First-principles data

With r2SCAN meta-GGA, we obtain for monoclinic ZnC₄O₄·2H₂O (C2/c, No. 15) a formation energy relative to the convex hull of 222 meV/atom, a cohesive energy per atom of 4.74 eV atom⁻¹ and a density of 2.33 g/cc.

Calculations on monoclinic potassium strontium neptunium bromide KSr₂NpBr₈ (P2/m, No. 10) with r2SCAN+U yield a formation energy relative to the convex hull of 51 meV/atom and a density of 3.91 g/cc.

With r2SCAN+U, we obtain for orthorhombic cerium gadolinium aluminum oxide CeGdAl₂O₆ (Imm2, No. 44) a formation energy relative to the convex hull of 11 meV/atom and a density of 7.04 g/cc.

Calculations on orthorhombic barium neptunium oxide Ba₂Np₂O₇ (Imma, No. 74) with r2SCAN meta-GGA yield a formation energy relative to the convex hull of 12 meV/atom, a cohesive energy per atom of 6.33 eV atom⁻¹, a density of 7.61 g/cc and a formation energy with SOC of -3.387 eV atom⁻¹.

Calculations on cubic cesium calcium plutonium oxide Cs₂CaPuO₆ (Fm3̄m, No. 225) with r2SCAN meta-GGA yield a formation energy relative to the convex hull of 88 meV/atom, a cohesive energy per atom of 4.67 eV atom⁻¹, a density of 6.24 g/cc and a formation energy with SOC of -2.375 eV atom⁻¹.

Calculations on monoclinic NaICl₆ (C2/c, No. 15) with r2SCAN+rVV10 yield a formation energy relative to the convex hull of 30 meV/atom, a cohesive energy per atom of 2.04 eV atom⁻¹, a density of 2.76 g/cc and a formation energy with SOC of -0.729 eV atom⁻¹.

Calculations on monoclinic yttrium silver magnesium telluride YAgMgTe₃ (P2₁/m, No. 11) with r2SCAN+rVV10 yield a formation energy relative to the convex hull of 47 meV/atom, a cohesive energy per atom of 3.83 eV atom⁻¹, a density of 6.16 g/cc and a formation energy with SOC of -1.010 eV atom⁻¹.

Calculations on triclinic MoBr₂Cl₃ (P1̄, No. 2) with r2SCAN+U+rVV10 yield a formation energy relative to the convex hull of 141 meV/atom and a density of 3.76 g/cc.

Calculations on orthorhombic potassium zinc silicide K₂ZnSi (Cmcm, No. 63) with r2SCAN meta-GGA yield a formation energy relative to the convex hull of 0.0 meV/atom, a cohesive energy per atom of 2.06 eV atom⁻¹ and a density of 2.34 g/cc.

Calculations on Sr2Zn7F18 (P-1) with r2SCAN meta-GGA yield a formation energy relative to the convex hull of 21 meV/atom, a cohesive energy per atom of 4.04 eV atom⁻¹ and a density of 4.97 g/cc.

Calculations on monoclinic chromium niobium oxide CrNb₂O₆ (C2/c, No. 15) with r2SCAN+U yield a formation energy relative to the convex hull of 50 meV/atom and a density of 4.70 g/cc.

With r2SCAN+rVV10, we obtain for C16H11F3N2O3 (P-1) a formation energy relative to the convex hull of 363 meV/atom, a cohesive energy per atom of 5.14 eV atom⁻¹ and a density of 1.64 g/cc.

Calculations on Rb5CuP2 (P63/mmc) with r2SCAN+rVV10 yield a formation energy relative to the convex hull of 0.0 meV/atom, a cohesive energy per atom of 2.28 eV atom⁻¹ and a density of 3.33 g/cc.

With r2SCAN+rVV10, we obtain for CsKNpS3 (C2/c) a formation energy relative to the convex hull of 96 meV/atom, a cohesive energy per atom of 4.28 eV atom⁻¹, a density of 4.14 g/cc and a formation energy with SOC of -1.642 eV atom⁻¹.

With r2SCAN+U, we obtain for Na2CdMoF8 (C2/m) a formation energy relative to the convex hull of 55 meV/atom and a density of 3.88 g/cc.

Calculations on CdB2O2(OH)4 (C2/c) with r2SCAN meta-GGA yield a formation energy relative to the convex hull of 4 meV/atom, a cohesive energy per atom of 4.77 eV atom⁻¹ and a density of 3.83 g/cc.

With r2SCAN+rVV10, we obtain for Rb2Sc2PaTe6 (C2/m) a formation energy relative to the convex hull of 3 meV/atom, a cohesive energy per atom of 4.27 eV atom⁻¹, a density of 5.06 g/cc and a formation energy with SOC of -1.352 eV atom⁻¹.

With r2SCAN+rVV10, we obtain for monoclinic ScAs₃S₆ (P2₁/m, No. 11) a formation energy relative to the convex hull of 63 meV/atom, a cohesive energy per atom of 3.81 eV atom⁻¹ and a density of 3.57 g/cc.

With r2SCAN+U, we obtain for tetragonal cesium barium neptunium oxide CsBaNpO₄ (I4mm, No. 107) a formation energy relative to the convex hull of 24 meV/atom and a density of 6.89 g/cc.

Calculations on ZnSO4·4H2O (P21/c) with r2SCAN+rVV10 yield a formation energy relative to the convex hull of 0.0 meV/atom, a cohesive energy per atom of 3.84 eV atom⁻¹ and a density of 2.55 g/cc.

Calculations on trigonal rubidium silver magnesium fluoride Rb₃Ag₂MgF₉ (P3̄m1, No. 164) with r2SCAN meta-GGA yield a formation energy relative to the convex hull of 17 meV/atom, a cohesive energy per atom of 3.71 eV atom⁻¹ and a density of 4.80 g/cc.

Calculations on cubic cesium potassium molybdenum chloride Cs₂KMoCl₆ (Fm3̄m, No. 225) with r2SCAN+U+rVV10 yield a formation energy relative to the convex hull of 0.0 meV/atom and a density of 3.28 g/cc.

With r2SCAN meta-GGA, we obtain for KPaOS2 (P4/mmm) a formation energy relative to the convex hull of 0.0 meV/atom, a cohesive energy per atom of 5.58 eV atom⁻¹, a density of 4.84 g/cc and a formation energy with SOC of -2.398 eV atom⁻¹.

With r2SCAN meta-GGA, we obtain for LiLa2AgO2S2 (P-4m2) a formation energy relative to the convex hull of 1 meV/atom, a cohesive energy per atom of 5.46 eV atom⁻¹ and a density of 5.55 g/cc.

Calculations on BaSrReN3 (P63/mmc) with r2SCAN meta-GGA yield a formation energy relative to the convex hull of 0.0 meV/atom, a cohesive energy per atom of 5.25 eV atom⁻¹, a density of 6.03 g/cc and a formation energy with SOC of -0.953 eV atom⁻¹.

With r2SCAN+rVV10, we obtain for monoclinic Cs₆Au₂I₃Br (C2/m, No. 12) a formation energy relative to the convex hull of 69 meV/atom, a cohesive energy per atom of 2.79 eV atom⁻¹, a density of 4.48 g/cc and a formation energy with SOC of -1.254 eV atom⁻¹.

With r2SCAN+U, we obtain for orthorhombic ZnNiCrO(PO₄)₂ (Pnma, No. 62) a formation energy relative to the convex hull of 53 meV/atom and a density of 4.03 g/cc.

Experimentally, HgRe2O8 (phase not stated) has a density of 6.95 g/cm³. Calculations on trigonal mercury rhenium oxide HgRe₂O₈ (P3̄, No. 147) with r2SCAN+rVV10 yield a formation energy relative to the convex hull of 40 meV/atom, a cohesive energy per atom of 5.06 eV atom⁻¹, a density of 6.13 g/cc and a formation energy with SOC of -1.445 eV atom⁻¹.

With r2SCAN+rVV10, we obtain for triclinic C₁₁H₁₁N₅O₄ (P1̄, No. 2) a formation energy relative to the convex hull of 255 meV/atom, a cohesive energy per atom of 4.95 eV atom⁻¹ and a density of 1.61 g/cc.

Calculations on SrH2Cl2 (C2/m) with r2SCAN+rVV10 yield a formation energy relative to the convex hull of 75 meV/atom, a cohesive energy per atom of 3.53 eV atom⁻¹ and a density of 2.28 g/cc.

As measured, CuCrSnS4 (cubic, Fd-3m) has a density of 4.51 g/cm³. Calculations on orthorhombic copper chromium tin sulfide CuCrSnS₄ (Imma, No. 74) with r2SCAN meta-GGA yield a formation energy relative to the convex hull of 0.0 meV/atom, a cohesive energy per atom of 3.93 eV atom⁻¹, a density of 4.55 g/cc and a formation energy with SOC of -0.721 eV atom⁻¹.

With r2SCAN meta-GGA, we obtain for monoclinic indium iridium oxide InIr₂O₆ (P2₁/m, No. 11) a formation energy relative to the convex hull of 88 meV/atom, a cohesive energy per atom of 4.80 eV atom⁻¹, a density of 9.56 g/cc and a formation energy with SOC of -1.084 eV atom⁻¹.